Simulation summary

trigonal thallium actinium tin chloride (TlAcSnCl6) (P3)
functional: r2SCAN+rVV10
magnetic moment: 0.00 μB/formula unit

monoclinic MgNa2GeO4 (Pc)
functional: DFT (r2SCAN)
net moment: 0.00 μB/formula unit

cubic strontium cadmium fluoride (Sr3CdF8) (Pm-3m)
functional: r2SCAN+rVV10
magnetic moment per formula unit: 0.00 μB

trigonal mercury cadmium fluoride (HgCd2F6) (P-3m1)
functional: r2SCAN+rVV10
magnetic moment: 0.00 μB per formula unit